Calculated properties

r2SCAN+rVV10 run on francium thallium chloride FrTl2Cl3 [No. 139] finished: electric field gradient V_zz at Fr = 12.2 ×10²¹ V/m², EFG asymmetry parameter η at the Fr site = 0.00, electric field gradient V_zz at Tl = -8.44 ×10²¹ V/m², EFG asymmetry parameter η at the Tl site = 0.00
r2SCAN + SOC run on Ag2BaSiTe2Se2 [No. 5], p-type transport (remark: The undoped crystal's own electrons and holes change the coefficient by 10 μV/K or more up to 10¹⁸ per cm³ at 600 K and up to 10¹⁹ at 900 K, and the second set's often at heavier doping and lower temperature too. Those values hang on the gap, and on giving electrons and holes the same relaxation time. r2SCAN usually makes a gap too narrow. HSE06 gives these bands a gap of 0.93 eV) finished: absolute Seebeck coefficient S(T = 300 K) at doping level N = 1e+18 cm⁻³ = 371 μV K⁻¹, absolute Seebeck coefficient S(T = 300 K) at doping level N = 1e+19 cm⁻³ = 184 μV K⁻¹, absolute Seebeck coefficient S(T = 300 K) at doping level N = 1e+20 cm⁻³ = 55 μV K⁻¹
HSE06 run on SrCu3O4 [Pm-3n] finished: largest unsigned sphere-projected magnetic moment among copper sites = 0.67 μB
PBEsol run on MgZn3O4 [Cmmm], -2.4% uniaxial strain along [100] finished: ΔE vs. the undeformed cell = 4.185 meV/atom, tension-positive uniaxial stress = -5.420 GPa
r2SCAN with HSE06's shift run on GeSbTeSe glass (atomic ratio Ge:Sb:Te:Se = 31:37:27:5) (remark: a learned potential made the glass) finished: RI at 1550 nm = 5.133
r2SCAN with HSE06 band edges run on Aurivillius-phase W2Bi2O9 [No. 60], native Bi interstitial finished: N_unpaired (q = +3) = 0.00, N_unpaired (q = +1) = 0.00, N_unpaired (q = 0) = 1
r2SCAN run on Zr2Ti3Ir [R-3m] finished: modulus of the titanium nuclear quadrupole coupling e²Qq/h = 16.7 MHz, highest-frequency Ti NQR line = 3.50 MHz
r2SCAN run on InGe2NbO8 [No. 119] (remark: signs depend on the cell's orientation) finished: piezoelectric charge coefficient d15 = -14.6 pC/N, piezoelectric charge coefficient d31 = -0.5 pC/N
r2SCAN run on rocksalt lutetium bismuthide finished: V/N = 29.9 A^3/atom
HSE06 run on Ga2Sb2Te5Se [P1] finished: ρ = 5.314 g/cc, mean nearest-neighbor separation = 2.603 angstrom, length of lattice vector a = 7.119 angstrom, unit-cell edge length b = 7.256 angstrom, unit cell dimension c = 8.118 angstrom, ⟨d_NN⟩ (Sb site, 4-fold coordination) = 2.914 angstrom
HSE06 run on aluminum tin fluoride Al3Sn2F17 [No. 8] finished: calculated band gap E_g = 6.33 eV
r2SCAN+rVV10 run on (Bi0.9585Eu0.0415)2Te3 [No. 166], substitutionally disordered alloy finished: energy of mixing = -1.2 meV/atom, interaction parameter Ω = -0.073 eV per shared site, net spin magnetic moment per atom = 0.11 μB/atom, ρ = 7.55 g/cc, excess volume relative to Vegard's law = -0.3 %